Computed values

At the DFT (r2SCAN) level, IrSnGe (F-43m) shows a modulus of rigidity (G) of 25.3 GPa, a Young modulus of 71.5 GPa, a Poisson ratio of 0.41, a mass per unit volume of 10.9 g/cc, a bulk modulus (K) of 139 GPa and a universal elastic anisotropy index of 0.12. At the r²SCAN+rVV10 shifted to the HSE06 gap level, CaLaAgTe3 (P21/m) shows a refractive index in the long-wavelength limit of 2.83, an ion-clamped dielectric constant of 8.01, an index of refraction at 589 nm of 3.33, a long-wavelength refractive-index anisotropy of 0.051, an optical anisotropy Δn (589 nm) of 0.211 and a direct absorption edge (α = 1 μm⁻¹) of 2.07 eV. According to r²SCAN+U, BaLuCuFeO5 (P4mm) (remark: has imaginary modes) has a min. phonon freq. (imag. as negative) of -63 cm^-1, an ω_max of 674 cm^-1 and a maximum longitudinal phonon frequency at the Gamma point of 659 cm^-1. According to DFT (r2SCAN), MgTeO4 (P2/c) has a compression modulus of 141 GPa. At the DFT (r2SCAN) level, YbCN3H3 (P63/m) shows a compression modulus of 41 GPa. At the PET-OMat-S (machine-learned potential) level, TiW2MoSi8 (Cmmm) shows a Hill shear modulus of 145.2 GPa, a Young's modulus (Voigt–Reuss–Hill average) of 346.5 GPa, a Poisson's ratio from the Hill-averaged bulk and shear moduli of 0.193, a polycrystalline longitudinal elastic wave velocity v_l of 7.178 km s⁻¹, a transverse elastic wave velocity in the polycrystal of 4.428 km s⁻¹ and an elastic Debye temperature θ_D of 607.0 K. At the EAM (force field) level, CoPt2Pd (P4/mmm) shows an elastic tensor component C44 of 86.86 GPa, a Poisson's ratio from the Hill-averaged bulk and shear moduli of 0.382, a polycrystalline longitudinal elastic wave velocity v_l of 4.497 km s⁻¹, a transverse elastic wave velocity in the polycrystal of 1.965 km s⁻¹ and an elastic Debye temperature θ_D of 275.4 K. At the DFT (r2SCAN) level, Cr2S3 (R-3c) shows a modulus of rigidity (G) of 64 GPa and a Young modulus of 159 GPa. At the HSE06+SOC level, Si/Si0.875Sn0.125 on a (001) Si substrate shows a calculated band gap of Si of 1.12 eV and a calculated band gap of Si0.875Sn0.125 of 0.600 eV. According to DFT (r2SCAN), Zr4GaAlC2 (P-6m2) has a spectral reflectance R(λ) at 450 nm of 47 %, a spectral reflectance R(λ) at 550 nm of 42 %, a spectral reflectance R(λ) at 633 nm of 48 % and a spectral reflectance R(λ) at 650 nm of 49 %. At the HSE06+SOC level, positive charge carriers (holes) in LaAlH6 (R-3m) shows a largest ratio of power factor to scattering time at 300 K of 16 ×10¹⁰ W/(m K² s), a largest ratio of power factor to scattering time at 600 K of 45 ×10¹⁰ W/(m K² s) and a largest ratio of power factor to scattering time at 900 K of 88 ×10¹⁰ W/(m K² s). According to HISS, InSe (C2/m) (remark: doubtful: the k-points may have missed a band edge, or a crossing of bands) has a calculated direct band gap of 2.425 eV. In the lab, InSe (layered) shows a smallest direct gap of 1.42 eV (optical). According to HSE06+BSE, RbClF2 (C2/m) has a binding energy of the first direct exciton of 4.910 eV. According to DFT (r2SCAN), NbMoPd4 (Pmmm) has a distance between nearest palladium atoms of 2.71 angstrom, a shortest Mo–Pd distance of 2.75 angstrom and a distance between nearest niobium atoms of 2.78 angstrom. At the DFT (r2SCAN) level, SrBiO3 (R3) shows a Pugh ratio (K/G) of 2.62, a longitudinal sound velocity of 4.54 km s⁻¹, a transverse wave speed c_T of 2.28 km s⁻¹, an average sound velocity of 2.56 km s⁻¹, a Debye temperature θ_D of 300 K and a theoretical minimum κ_L of 0.78 W/m·K. At the r²SCAN+rVV10 level, the (010) surface of Ca2C3 (C2/m) shows a valence band maximum below the vacuum level of 3.25 eV. At the r²SCAN+rVV10 level, C4H7K3O12P2 (P-1) shows an elastic stiffness constant C44 of 8.9 GPa, an elastic stiffness constant C55 of 8.5 GPa, an elastic stiffness constant C66 of 11.4 GPa, an elastic stiffness constant C14 of -4.5 GPa, an elastic stiffness constant C15 of 6.7 GPa and an elastic stiffness constant C16 of 0.1 GPa. At the mBEEF level, the (11-20) surface plane of AlBiS2 (R-3m) (8.7 Å film) (remark: doubtful: it includes the strain energy of another functional's geometry) shows a γ_surf of 0.48 J m-2. At the DFT (r2SCAN) level, magnesium tin nitride (I-42d) (at 300 K) shows a lattice thermal conductivity κ_L in the a direction of 48 W/m·K, a lattice thermal conductivity along [010] of 48 W/m·K and a lattice thermal conductivity κ_l in the c direction of 58 W/m·K. According to DFT (r2SCAN), LiBa2AlS4 (P21/m) has a modulus of rigidity (G) of 24 GPa and a Young modulus of 61 GPa. At the r²SCAN+rVV10 level, Mg3TeSe2 (Cc) shows a κ_L along a at 300 K (BTE, r2SCAN) of 10.02 W/m·K, a lattice thermal conductivity along the b axis at 300 K (BTE, r2SCAN) of 8.75 W/m·K, a c-axis phonon thermal conductivity κ_ph at T = 300 K (Boltzmann transport equation, r²SCAN meta-GGA) of 10.27 W/m·K, a thermal-conductivity-weighted median phonon mean free path at 300 K from r2SCAN BTE calculations of 112.7 nm, a lattice contribution to the thermal conductivity at 300 K (directional average, single isotope per element, r2SCAN + BTE) of 10.13 W/m·K and a Γ_4ph/Γ_total of heat-carrying phonons at 300 K (r2SCAN, BTE) of 13.8 %. At the DFT (r2SCAN) level, the (10-10) surface plane of SrLaGa4 (P6/mmm) (terminated by 2 Ga over 2 Ga) shows a work function of 4.15 eV. At the SevenNet-l3i5 (machine-learned potential) level, KLuO2 (P63/mmc) shows an enthalpy of formation of -2.85 eV atom⁻¹. According to hybrid DFT (HSE06), ZrIrBi (F-43m) has a calculated band-gap energy of 0.93 eV. According to HSEsol, PbMg2O4 (Imma) has a calculated band-gap energy of 2.02 eV. According to DFT (r2SCAN), NiPt2 (I4/mmm) has an interband ε_2 at 3 eV of 12 and an interband ε_2 at 5 eV of 5.2. According to DFT (r2SCAN), Ti4ZnBi2 (I4/mcm) has a ⟨V_Bader⟩(Ti) of 13.3 Å^3, a ⟨V_Bader⟩(Zn) of 19.6 Å^3 and a ⟨V_Bader⟩(Bi) of 34.3 Å^3. According to DFT (r2SCAN), YFeBN (P4/nmm) has a fractional change in magnetic moment per fractional change in volume of 1.37 and a bulk modulus (K) of 178 GPa. According to LAK, Y2N (P63mc) has a DOS near E_F (about ±0.4 eV) of 0.710 states/eV per atom. At the r²SCAN+SOC level, electrons in K2Na(NH2)3 (P42/m) shows a largest ratio of power factor to scattering time at 300 K of 2.8 ×10¹⁰ W/(m K² s), a largest ratio of power factor to scattering time at 600 K of 8.2 ×10¹⁰ W/(m K² s) and a largest ratio of power factor to scattering time at 900 K of 15 ×10¹⁰ W/(m K² s). At the r²SCAN with HSE06 band edges level, O_{i} in sodium metaphosphate (P-1) (in the growth that favours it most) shows a formation energy at the VBM for charge state +2 of 2.49 eV, a formation energy at the VBM for charge state +1 of 1.94 eV, a formation energy at the VBM for charge state 0 of 3.33 eV, a formation energy at the VBM for charge state -1 of 6.22 eV and a formation energy at the VBM for charge state -2 of 9.52 eV. According to DFT (r2SCAN), KNa2ZnF6 (P21/c) has a calculated energy gap for the semiconducting spin direction of 6.73 eV.